1. ScRh2B2 in No. 139: r2SCAN Re εr at 633 nm wavelength 2.1, imaginary part of the dielectric function at 633 nm 23
2. Ho6WO12 in R-3: HSE06 (remark: 4f levels left out) computed smallest direct band-gap energy Eg,dir 4.51 eV, computed band-gap energy (incl. SOC) 4.33 eV
3. Mg2CdO3 in No. 164, 600 K: r2SCAN frequency at 50% cumulative lattice thermal conductivity 110 cm-1, frequency at 90% cumulative lattice thermal conductivity 344 cm-1
4. Rb3LiTh2Te6 in No. 12: r2SCAN+rVV10 modulus of the thorium nuclear quadrupole coupling e²Qq/h 322 MHz, highest pure quadrupole resonance frequency of thorium 96.5 MHz
5. CuSnSeF in No. 129, valence-band holes: HSE06 + spin-orbit coupling (S²σ/τ)_max at T = 300 K 28 ×10¹⁰ W/(m K² s), (S²σ/τ)_max at T = 600 K 64 ×10¹⁰ W/(m K² s), (S²σ/τ)_max at T = 900 K 91 ×10¹⁰ W/(m K² s)
6. tetrabromomethane in No. 121, pressure: 2 GPa: HSE06+D3 volumetric change -20.41 %
7. NaRhSi2O6 in No. 15: r2SCAN cell volume per atom 10.7 Å³/atom
8. Sr4SnSe5 in I4, holes: HSE06 + spin-orbit coupling (S²σ/τ)_max at T = 300 K 25 ×10¹⁰ W/(m K² s), (S²σ/τ)_max at T = 600 K 35 ×10¹⁰ W/(m K² s), (S²σ/τ)_max at T = 900 K 38 ×10¹⁰ W/(m K² s)
9. Pb(111) on YF3(111) (β-YF3 structure): r2SCAN+rVV10 (remark: this method failed a lab check: a work of adhesion's change between two substrates) work of separation 0.33 J m-2, work of adhesion (capped at twice the metal surface energy) 0.33 J m-2, wetting angle 107 degrees
10. Sr4N2BrCl in No. 10: r2SCAN shifted to the HSE06 gap na(589 nm) 2.18, refractive index nb at 589 nm 2.18, refractive index along c* at a wavelength of 589 nm 2.19
11. Lu2CoGa8 in P4/mmm: r2SCAN CIELAB lightness 84, CIELAB a* 0.00, CIELAB b* 1, CIELAB chroma 1
12. TiPo in No. 194: r2SCAN (remark: One compound that might be among its lowest competing phases, Ti13Po24 (structure by analogy, space group P-1, with 37 atoms in its primitive cell), went uncalculated, so the energy above the hull may be too low) energy above the convex hull 142 meV/atom
13. LaSc2Zn9 in R-3m: r2SCAN interband imaginary permittivity ε″ at 3 eV 13, interband imaginary permittivity ε″ at 5 eV 12
14. Na6PoO6 in R-3: r2SCAN + spin-orbit coupling valence-band spin splitting 0.00 meV, valence-band spin-splitting coefficient α 0.00 eV Å, conduction-electron spin splitting 0.00 meV, conduction-band spin-splitting coefficient α 0.00 eV Å
15. half-Heusler HfIrAs in No. 216: r2SCAN min. optical phonon freq. at Γ (imag. as negative) 174.1 cm-1
16. Bi5Ru2O12 in No. 12: r2SCAN occupation n_6s per Bi atom 1.8, barycentre of the filled part of the Bi 6s band referenced to the valence band edge Ev -8.82 eV, occupation n_6p per Bi atom 1.2, barycentre of the filled part of the Bi 6p band referenced to the valence band edge Ev -4.45 eV, occupation n_4d per Ru atom 5.8, barycentre of the filled part of the Ru 4d band referenced to the valence band edge Ev -3.76 eV
17. herbertsmithite (Cu3Zn(OH)6Cl2): r2SCAN valence-band hole effective mass within the ab plane 8.3 mₑ, hole effective mass along [001] 9.3 mₑ
18. vanadium(IV) selenide in No. 12: r2SCAN+rVV10 density 5.50 g/cc
19. Ra2VBr6 in No. 14: r2SCAN+U+rVV10 ⟨V_Bader⟩(Ra) 31.1 Å3, ⟨V_Bader⟩(V) 12.2 Å3, ⟨V_Bader⟩(Br) 37.0 Å3
20. MgRuSb in P4/nmm: r2SCAN elastic modulus c11 187 GPa, elastic modulus c12 56.7 GPa, elastic modulus c13 55.3 GPa, elastic modulus c33 164 GPa, elastic modulus c44 22.5 GPa, elastic modulus c66 77.4 GPa
21. BaCaGa in No. 129: r2SCAN energy width ΔE of the hyperbolic window 0.00 eV, average interband ε₂ between 800 and 2500 nm 15
22. Mo2FeB2 in P4/mbm: r2SCAN B–B nearest-neighbor distance 1.82 Å, minimum Mo–B interatomic distance 2.32 Å, minimum Fe–B interatomic distance 2.34 Å
23. Gd2CoGe2 in No. 12: r2SCAN average QTAIM charge of Gd 1.36 e, average QTAIM charge of Co -0.35 e, average QTAIM charge of Ge -1.19 e
24. Ta2O5(CO2) in No. 2: r2SCAN+rVV10 ΔHf -2.57 eV per atom